DFT results

compound  symmetry  functional  remark  result
gahnite (ZnAl₂O₄)  -  revPBE  -  volume of the conventional unit cell 555.6 Å³; number of atoms in the cell 56
InAl5As3Bi3  P3m1  HISS  -  volume of the conventional unit cell 333.2 Å³; number of formula units Z 1; volume per atom 27.77 Å³
Ba2AuO2Cl  R-3m  LDA+U  -  volume of the conventional unit cell (hexagonal axes) 433.8 Å³; number of formula units Z 3
Ba3 Ca2 O12 Sr1 W2  P1, No. 1  r²SCAN  -  volume of the conventional unit cell 292.0 Å³; number of formula units Z 1
Ba1 La3 S4  Cmmm, No. 65  SevenNet-l3i5 (machine-learned potential)  -  volume of the conventional unit cell (16 atoms) 432.4 Å³
Al3 Co4 In3 Mn2  I4/mmm, No. 139  r2SCAN+rVV10  -  volume of the conventional unit cell 339.1 Å³; number of formula units Z 2; volume per atom 14.13 Å³
NbZr2TiO8  I-4  PBEsol  -  volume of the conventional unit cell 259.0 Å³; number of formula units Z 2
KHSO4  P21/m  r2SCAN+rVV10  -  volume of the conventional unit cell 186.6 Å³; number of atoms in the cell 14; volume per atom 13.33 Å³
Nb2 Ni1 O6  Cmmm, No. 65  r²SCAN  not the ground state  volume of the conventional unit cell 406.5 Å³; number of atoms in the cell 36
Cu2 O2 Sr1  I4₁/amd, No. 141  r²SCAN  -  volume of the conventional unit cell (Z = 4) 292.0 Å³
Au2 Cu2 In3  C2/m, No. 12  HSE12  -  volume of the conventional unit cell (Z = 2) 261.0 Å³
Cu1 Ni3 Pt2  P4/mmm, No. 123  PBEsol  -  volume of the conventional unit cell (6 atoms) 73.13 Å³; volume per atom 12.19 Å³
Cl1 Gd1 La2 O4  P4/mmm, No. 123  SOGGA  -  volume of the conventional unit cell (8 atoms) 142.2 Å³; volume per atom 17.77 Å³
Al2 La1 O6 Sc1  P3̄m1, No. 164  r²SCAN  -  volume of the conventional unit cell (Z = 1) 118.4 Å³
Se1 Sn1 Te1  P6₃mc, No. 186  r2SCAN+rVV10  -  volume of the conventional unit cell (Z = 2) 167.3 Å³; volume per atom 27.89 Å³
Ni1 Pd4 Pt1  P1, No. 1  PBEsol  -  volume of the conventional unit cell 84.70 Å³; number of formula units Z 1